Simulation summary

At the r2SCAN meta-GGA level, Cs2KRh(CN)6 (space group P21/c) shows an entropy of lattice vibrations at 50 K of 91 J/(mol K), an entropy of lattice vibrations at 100 K of 194 J/(mol K), an entropy of lattice vibrations at 200 K of 346 J/(mol K), an entropy of lattice vibrations at 298 K of 458 J/(mol K), an entropy of lattice vibrations at 600 K of 685 J/(mol K) and an entropy of lattice vibrations at 1000 K of 866 J/(mol K).
According to r2SCAN+rVV10, Pb2As3O6Cl (space group Pnma) has an entropy of lattice vibrations at 50 K of 52 J/(mol K), an entropy of lattice vibrations at 100 K of 128 J/(mol K), an entropy of lattice vibrations at 200 K of 250 J/(mol K), an entropy of lattice vibrations at 298 K of 341 J/(mol K), an entropy of lattice vibrations at 600 K of 527 J/(mol K) and an entropy of lattice vibrations at 1000 K of 674 J/(mol K).
According to r2SCAN+rVV10, BiGaAl2S6 (space group C2/c) has an entropy of lattice vibrations at 50 K of 40 J/(mol K), an entropy of lattice vibrations at 100 K of 101 J/(mol K), an entropy of lattice vibrations at 200 K of 210 J/(mol K), an entropy of lattice vibrations at 298 K of 292 J/(mol K), an entropy of lattice vibrations at 600 K of 455 J/(mol K) and an entropy of lattice vibrations at 1000 K of 579 J/(mol K).
According to r2SCAN meta-GGA, melilite-type Nd2Be2SiO7 has an entropy of lattice vibrations at 50 K of 8 J/(mol K), an entropy of lattice vibrations at 100 K of 38 J/(mol K), an entropy of lattice vibrations at 200 K of 112 J/(mol K), an entropy of lattice vibrations at 298 K of 181 J/(mol K), an entropy of lattice vibrations at 600 K of 346 J/(mol K) and an entropy of lattice vibrations at 1000 K of 486 J/(mol K).
At the r2SCAN meta-GGA level, LaOTeSe2 (space group P4/nmm) shows an entropy of lattice vibrations at 50 K of 25.5 J/(mol K), an entropy of lattice vibrations at 100 K of 71.0 J/(mol K), an entropy of lattice vibrations at 200 K of 138.5 J/(mol K), an entropy of lattice vibrations at 298 K of 183.5 J/(mol K), an entropy of lattice vibrations at 600 K of 267.5 J/(mol K) and an entropy of lattice vibrations at 1000 K of 330.5 J/(mol K).
According to r2SCAN meta-GGA, Ta4Fe2N (space group Fd-3m) has an entropy of lattice vibrations at 50 K of 14.0 J/(mol K), an entropy of lattice vibrations at 100 K of 59.5 J/(mol K), an entropy of lattice vibrations at 200 K of 140.7 J/(mol K), an entropy of lattice vibrations at 298 K of 199.5 J/(mol K), an entropy of lattice vibrations at 600 K of 313.6 J/(mol K) and an entropy of lattice vibrations at 1000 K of 401.1 J/(mol K).
At the r2SCAN meta-GGA level, Y2ZnS4 (space group Pnma) shows an entropy of lattice vibrations at 50 K of 21.7 J/(mol K), an entropy of lattice vibrations at 100 K of 68.6 J/(mol K), an entropy of lattice vibrations at 200 K of 154.0 J/(mol K), an entropy of lattice vibrations at 298 K of 215.6 J/(mol K), an entropy of lattice vibrations at 600 K of 331.8 J/(mol K) and an entropy of lattice vibrations at 1000 K of 420.0 J/(mol K).
According to r2SCAN meta-GGA, RhPS (space group P213) has an entropy of lattice vibrations at 50 K of 1.5 J/(mol K), an entropy of lattice vibrations at 100 K of 10.2 J/(mol K), an entropy of lattice vibrations at 200 K of 35.7 J/(mol K), an entropy of lattice vibrations at 298 K of 58.5 J/(mol K), an entropy of lattice vibrations at 600 K of 105.6 J/(mol K) and an entropy of lattice vibrations at 1000 K of 142.5 J/(mol K).
According to r2SCAN+U, Ba2CoRuO6 (space group C2/m) has an entropy of lattice vibrations at 50 K of 19 J/(mol K), an entropy of lattice vibrations at 100 K of 64 J/(mol K), an entropy of lattice vibrations at 200 K of 152 J/(mol K), an entropy of lattice vibrations at 298 K of 225 J/(mol K), an entropy of lattice vibrations at 600 K of 379 J/(mol K) and an entropy of lattice vibrations at 1000 K of 501 J/(mol K).
According to r2SCAN meta-GGA, filled skutterudite BaRu4Sb12 has an entropy of lattice vibrations at 50 K of 71 J/(mol K), an entropy of lattice vibrations at 100 K of 233 J/(mol K), an entropy of lattice vibrations at 200 K of 478 J/(mol K), an entropy of lattice vibrations at 298 K of 636 J/(mol K), an entropy of lattice vibrations at 600 K of 926 J/(mol K) and an entropy of lattice vibrations at 1000 K of 1142 J/(mol K).
According to r2SCAN meta-GGA, Rb4CuSi2O7 (space group P-1) has an entropy of lattice vibrations at 50 K of 56 J/(mol K), an entropy of lattice vibrations at 100 K of 143 J/(mol K), an entropy of lattice vibrations at 200 K of 279 J/(mol K), an entropy of lattice vibrations at 298 K of 378 J/(mol K), an entropy of lattice vibrations at 600 K of 585 J/(mol K) and an entropy of lattice vibrations at 1000 K of 753 J/(mol K).
According to r2SCAN+rVV10, Na5CaBr7 (space group Cmcm) has an entropy of lattice vibrations at 50 K of 87 J/(mol K), an entropy of lattice vibrations at 100 K of 228 J/(mol K), an entropy of lattice vibrations at 200 K of 422 J/(mol K), an entropy of lattice vibrations at 298 K of 546 J/(mol K), an entropy of lattice vibrations at 600 K of 768 J/(mol K) and an entropy of lattice vibrations at 1000 K of 933 J/(mol K).
In experiments on NaIO3 (Pnma), the standard entropy is 135 J/(mol K) (rhombic, 298 K). At the r2SCAN meta-GGA level, NaIO3 (space group Pnma) shows an entropy of lattice vibrations at 50 K of 13.5 J/(mol K), an entropy of lattice vibrations at 100 K of 40.0 J/(mol K), an entropy of lattice vibrations at 200 K of 88.0 J/(mol K), an entropy of lattice vibrations at 298 K of 125.0 J/(mol K), an entropy of lattice vibrations at 600 K of 201.0 J/(mol K) and an entropy of lattice vibrations at 1000 K of 262.0 J/(mol K).
According to r2SCAN meta-GGA, perovskite CsCaF3 has an entropy of lattice vibrations at 50 K of 20.5 J/(mol K), an entropy of lattice vibrations at 100 K of 58.5 J/(mol K), an entropy of lattice vibrations at 200 K of 121.0 J/(mol K), an entropy of lattice vibrations at 298 K of 164.5 J/(mol K), an entropy of lattice vibrations at 600 K of 247.5 J/(mol K) and an entropy of lattice vibrations at 1000 K of 310.5 J/(mol K).
According to r2SCAN+rVV10, B2S2O9 (space group C2) has an entropy of lattice vibrations at 50 K of 8 J/(mol K), an entropy of lattice vibrations at 100 K of 31 J/(mol K), an entropy of lattice vibrations at 200 K of 90 J/(mol K), an entropy of lattice vibrations at 298 K of 148 J/(mol K), an entropy of lattice vibrations at 600 K of 300 J/(mol K) and an entropy of lattice vibrations at 1000 K of 443 J/(mol K).
At the r2SCAN meta-GGA level, FeAl2B2 (space group P4/mbm) shows an entropy of lattice vibrations at 50 K of 1.0 J/(mol K), an entropy of lattice vibrations at 100 K of 10.0 J/(mol K), an entropy of lattice vibrations at 200 K of 41.5 J/(mol K), an entropy of lattice vibrations at 298 K of 73.0 J/(mol K), an entropy of lattice vibrations at 600 K of 145.5 J/(mol K) and an entropy of lattice vibrations at 1000 K of 206.0 J/(mol K).